optB88-vdW gives SrPd₂As₂P₂ (Immm, orthorhombic) a conventional cell volume of 306.5 Å³ and a number of atoms in the cell of 14. SevenNet-0 (machine-learned potential) predicts that Ag (Fm-3m, cubic) has a cell volume (4 atoms) of 72.37 Å³ and a volume per atom of 18.09 Å³. rVV10 gives Rh5Co (P-3m1) a conventional cell volume of 83.97 Å³ and a number of atoms in the cell of 6. r²SCAN predicts that Ba3IrO5 (P4bm) has a conventional cell volume (18 atoms) of 329.2 Å³. r²SCAN+rVV10 predicts that Rb₃PaU₂As₆ (C2/m, monoclinic) has a cell volume of 742.1 Å³ and a number of atoms in the cell of 24. r²SCAN+rVV10 predicts that Ho₄SiTe₃ (Cmmm, orthorhombic) has a cell volume V of 438.1 Å³ and a number of atoms in the cell of 16. WC gives MnCo₂Al (Fm-3m, cubic) a unit-cell volume (Z = 4) of 180.0 Å³. LDA gives PbSnS₂ (Pmc2₁, orthorhombic) a unit cell volume (Z = 2) of 188.7 Å³ and a volume per atom of 23.59 Å³. r²SCAN gives RbNa₂P (Pmmn, orthorhombic) a cell volume V of 238.4 Å³ and a number of atoms in the cell of 8. r²SCAN predicts that Ta₂MoC₂ (P4/nmm, tetragonal) has a volume of the conventional unit cell (10 atoms) of 121.3 Å³ and a volume per atom of 12.13 Å³. PET-OMat-S (machine-learned potential) predicts that WCr (Pm-3m, cubic) has a unit-cell volume of 27.76 Å³ and a number of formula units Z of 1. r²SCAN gives Sc₂OsCd (Fm-3m, cubic) a unit cell volume of 296.2 Å³ and a number of atoms in the cell of 16. r²SCAN+U predicts that LiCoPO4 (Pnma) has a volume of the unit cell (Z = 4) of 283.6 Å³. PBE gives HfN (P63/mmc) a cell volume V (4 atoms) of 47.32 Å³. r²SCAN gives Zr₆RuO (R-3, rhombohedral) a cell volume (hexagonal axes) of 487.0 Å³ and a number of atoms in the cell of 24. SevenNet-l3i5 (machine-learned potential) predicts that ZnHg₄Se₂Te₃ (I-4m2, tetragonal) has a unit-cell volume of 658.7 Å³ and a number of formula units Z of 2. PET-OMAD-S (machine-learned potential) gives HfTiN₂ (P-6m2, hexagonal) a cell volume V of 41.37 Å³ and a number of formula units Z of 1. r²SCAN+D4 gives TmN (Fm-3m) (remark: not the ground state) a unit cell volume (8 atoms) of 109.9 Å³. r²SCAN+U gives Sc₂Ti₃IrO₁₂ (P312, trigonal) a conventional cell volume (Z = 1) of 200.9 Å³. r²SCAN+rVV10 predicts that Sc₃Sb₂ (R-3m, rhombohedral) has a unit cell volume (hexagonal axes) of 766.0 Å³ and a number of formula units Z of 6. MACE-MPA-0 (machine-learned potential) predicts that HfZr2NbO8 (I-4) has a unit cell volume (Z = 2) of 276.2 Å³ and a volume per atom of 11.51 Å³. rev-vdW-DF2 predicts that PbSe (Cmcm, orthorhombic) has a unit cell volume of 229.4 Å³ and a number of atoms in the cell of 8. r²SCAN predicts that MnNi₅Ga₄ (P4/mmm, tetragonal) has a unit cell volume (10 atoms) of 120.3 Å³ and a volume per atom of 12.03 Å³. rigid-ion Morse (force field) gives cubic BaTiO₃ a cell volume V (Z = 1) of 64.12 Å³ and a volume per atom of 12.82 Å³. SevenNet-l3i5 (machine-learned potential) gives ScInO3 (I4/mcm) a volume of the unit cell (20 atoms) of 259.7 Å³. PET-MAD-S 1.6 (machine-learned potential) predicts that YGa₂N₃ (P-3m1, trigonal) has a unit cell volume of 66.25 Å³ and a number of atoms in the cell of 6. PET-OMAD-S (machine-learned potential) gives anti-Ruddlesden–Popper Ca₄Bi₂O a unit cell volume of 359.9 Å³ and a number of formula units Z of 2. r²SCAN+rVV10 gives MoCo₆Ti₅ (Cmmm, orthorhombic) a unit cell volume of 317.6 Å³ and a number of atoms in the cell of 24. r²SCAN gives Li₂CaZnF₆ (R3, rhombohedral) a unit-cell volume (hexagonal axes, 30 atoms) of 332.4 Å³ and a volume per atom of 11.08 Å³. HSE06 predicts that LaFe₂In₂B (P4/mmm, tetragonal) has a cell volume V (6 atoms) of 101.9 Å³ and a volume per atom of 16.98 Å³. HSE06+D3(BJ) gives ordered Hf₀.₅Zr₀.₅SnSe₄ (P-1, triclinic) a cell volume of 297.6 Å³ and a number of atoms in the cell of 12. HSEsol gives orthorhombic InS (Pnnm) a cell volume (Z = 4) of 188.2 Å³.